{"compound": "Fr2CsH3", "space_group": "I4/mmm", "system": "lattice parameters set to Fr2RbH3 values", "method": "PBEsol", "lowest optical phonon frequency at Γ (imaginary shown as negative) [cm-1]": 22.33, "mean clamped-ion dielectric constant": 3.777, "long-wavelength refractive index n∞ averaged over polarisation directions": 1.943, "birefringence (ne − no)": -0.002}
{"compound": "Sn2GeTe3", "space_group": "P-3m1", "method": "r2SCAN+rVV10", "hull distance [meV per atom]": 21, "E_coh per atom [eV atom⁻¹]": 3.27, "density [g cm⁻³]": 6.46, "SOC-corrected formation energy [eV atom⁻¹]": -0.180}
{"compound": "V2O5", "space_group": "Cc", "system": "CB electrons", "method": "r2SCAN+SOC", "peak thermoelectric power factor per relaxation time at 300 K [×10¹⁰ W/(m K² s)]": 6.4, "peak thermoelectric power factor per relaxation time at 600 K [×10¹⁰ W/(m K² s)]": 16, "peak thermoelectric power factor per relaxation time at 900 K [×10¹⁰ W/(m K² s)]": 21}
{"compound": "LaRuSn2", "space_group": "P2_1/m", "method": "r2SCAN", "Ru quadrupolar coupling magnitude [MHz]": 62.1, "highest pure quadrupole resonance frequency of ruthenium [MHz]": 18.0}
{"compound": "body-centered cubic W(110)/Os(10-10) interface", "method": "r2SCAN+rVV10", "ideal work of separation [J/m²]": 6.37, "shortest interfacial contact distance [Å]": 2.42, "work function of W minus that of Os [eV]": -0.0919}
{"compound": "Y3Au4Zn7", "space_group": "C2/m", "method": "r2SCAN", "ΔHf [eV atom⁻¹]": -0.58}
{"compound": "P4/nmm SnO(001) on P-1 HfZrO4(001) [baddeleyite (001)]", "method": "r2SCAN+rVV10 with HSE06 band edges", "hole barrier from SnO into HfZrO4 [eV]": 3.12, "electron barrier from HfZrO4 into SnO [eV]": -2.00}
{"compound": "GaCrV3Se8", "space_group": "R3m", "method": "r2SCAN", "Pugh's ratio B/G": 1.75, "speed of longitudinal sound waves [km s⁻¹]": 4.44, "transverse wave speed cT [km s⁻¹]": 2.53, "average acoustic velocity [km s⁻¹]": 2.81, "Debye temperature [K]": 302, "κL,min [W m⁻¹ K⁻¹]": 0.69}
{"compound": "cubic diamond (C)", "system": "substitutional Si atom next to a substitutional B atom", "method": "HSE06", "remark": "shallow levels aren't counted", "highest stable charge state [e]": 1, "minimum stable defect charge q [e]": -1}
{"compound": "KNaLaCl5", "space_group": "C2/c", "method": "r2SCAN+rVV10", "average volume per atom [Å³/atom]": 32.0}
{"compound": "Ag2MgSnS4", "space_group": "I-4", "system": "CB electrons", "method": "HSE06+SOC", "S (900 K, doping 1e+18 cm⁻³) [μV/K]": -450, "S (900 K, doping 1e+19 cm⁻³) [μV/K]": -258, "S (900 K, doping 1e+20 cm⁻³) [μV/K]": -101}
{"compound": "Ba2MgPt4Sn3", "space_group": "P-4m2", "method": "r2SCAN", "reflectance at 450 nm [%]": 38, "reflectance at 550 nm [%]": 56, "reflectance at 633 nm [%]": 58, "reflectance at 650 nm [%]": 58}
{"compound": "ZnGe13Si17P", "space_group": "P1", "method": "r2SCAN", "worst-axis ρ0λ [×10⁻¹⁶ Ω m²]": 87.0}
{"compound": "YbNiSn", "space_group": "Pnma", "method": "r2SCAN", "unscreened Drude plasma energy [eV]": 2.93, "minimum unscreened plasma energy over polarizations [eV]": 2.39, "energy of the lowest plasmon mode [eV]": 13.73, "−ε′/ε″ (633 nm)": 0.11, "total solar absorptance of an opaque surface [%]": 44, "luminous transmittance of a 10 nm thick film [%]": 33}
{"compound": "K5CrO4F2", "space_group": "Amm2", "method": "r2SCAN+U", "Cr atomic magnetic moment μ(Cr) [μ_B]": 0.78}
{"compound": "SiGeS3Se", "space_group": "P1", "method": "rVV10", "remark": "doubtful: it relaxed to a cell whose proportions differ from the given one's by over 8%", "maximum phonon frequency at Γ (simulation cell) [cm-1]": 518.2, "alloy formation enthalpy from the Cm parent compounds Si2S3Se and Ge2S3Se [meV per atom]": 5.435}
{"compound": "eta-AuSn4", "space_group": "Ccce", "system": "(010) biaxial strain, ε = -1.6%", "method": "r2SCAN+SOC", "remark": "doubtful", "energy difference ΔE with respect to the unstrained lattice [meV per atom]": 4.161}
{"compound": "Hf3Zr2Fe2", "space_group": "C2/m", "method": "r2SCAN", "ΔHf [eV atom⁻¹]": -0.03}
{"compound": "BiAs3O6", "space_group": "Pnma", "method": "r2SCAN+rVV10", "bulk modulus [GPa]": 19}
{"compound": "K2AgCu3F12", "space_group": "Cm", "method": "r2SCAN", "K 3p orbital occupancy per atom": 6.0, "potassium 3p band centre (filled states only, Fermi level at zero) [eV]": -11.78, "Ag 4d orbital occupancy per atom": 9.3, "silver 4d band centre (filled states only, Fermi level at zero) [eV]": -3.20, "Cu 3d orbital occupancy per atom": 8.8, "copper 3d band centre (filled states only, Fermi level at zero) [eV]": -3.94}
{"compound": "Ca2IrCu3", "space_group": "R-3m", "method": "r2SCAN", "Ca 3d partial density of states at the Fermi level per eV per Ca atom": 0.21, "Ir 5d partial density of states at the Fermi level per eV per Ir atom": 0.29, "Cu 3d partial density of states at the Fermi level per eV per Cu atom": 0.076}
{"compound": "Mo3Zn3C", "space_group": "Fd-3m", "method": "r2SCAN", "mean atoms-in-molecules (AIM) charge on Mo [e]": 0.70, "mean atoms-in-molecules (AIM) charge on Zn [e]": -0.18, "mean atoms-in-molecules (AIM) charge on C [e]": -1.57}
{"compound": "Ta2Cr2O11", "space_group": "R-3m", "method": "PET-OMat-S+D3(BJ) (machine-learned potential)", "remark": "without LO-TO splitting", "highest Γ-point phonon frequency [cm-1]": 1056}
{"compound": "Ag3Ga2AlSe6", "space_group": "I-4", "method": "r2SCAN", "largest electro-optic tensor element rij [pm/V]": 4.20, "largest EO figure of merit n³r [pm/V]": 79.8, "largest n³r divided by the dielectric constant along the field [pm/V]": 8.13}